Calculations on In6IrO12 in R-3 with r2SCAN yield a m* of holes parallel to the (001) plane of 4.6 m_0 and a m_h* along c of 8.5 m_0. With r2SCAN, we obtain for Dy3BeCrS7 in P6_3 a m* of holes parallel to the (001) plane of 1.2 m_0 and a m_h* along c of 0.73 m_0.